crystal  symmetry  system  theory  remark  result
hexagonal GaN(0001)B grown on antifluorite Li2O(111), lattice match 2  -  -  r2SCAN+rVV10 with HSE06 band edges  -  valence offset (film less substrate) 0.400 eV; conduction offset (film less substrate) -3.07 eV
tetragonal ZrTa2Al4  I4/mmm  -  EAM (force field)  -  lowest optical phonon at the zone centre (negative if imaginary) 57.08 cm⁻¹
monoclinic BaCu(SeO3)2 (010)  C2/c  outermost layer half a layer of O, subsurface half a layer of O and 2 O, from the bulk band edges  DFT (r2SCAN)  -  surface ionization energy 5.51 eV
amorphous Sr20Ti20O60 (at.%)  -  substitutional fluorine on the oxygen site (FO), mean over sites, Fermi level at the valence band's top, against F2 molecules and O2 molecules  DFT (r2SCAN)  the same calculation in HSE06 failed its lab check; a learned potential made the glass  formation energy (charge +1) -2.91 eV; formation energy (charge 0) 0.32 eV; formation energy (charge -1) 3.68 eV
tetragonal Ti3Si2  P4/mbm  -  DFT (r2SCAN)  -  mean energy of a set of vacancies 2.65 eV
monoclinic RbLuAs2S7  C2  -  r2SCAN+rVV10  -  field gradient Vzz (Rb) 2.69 ×10²¹ V/m²; field gradient's asymmetry (Rb) 0.49; quadrupole coupling size (Rb) 8.70 MHz; highest NQR line (Rb) 4.52 MHz; field gradient Vzz (Lu) -5.21 ×10²¹ V/m²; field gradient's asymmetry (Lu) 0.30
double perovskite Ba2LuOsO6  -  -  DFT (r2SCAN)  -  energy above hull 0.0 meV/atom; cohesive energy 6.14 eV/atom; density 8.55 g/cm³; formation energy with spin-orbit coupling -2.783 eV/atom
tetragonal ZrNbMn2  P4/mmm  -  DFT (r2SCAN)  -  resistivity times mean free path along worst axis 15.3 ×10⁻¹⁶ Ω m²; spin polarisation of current 9 %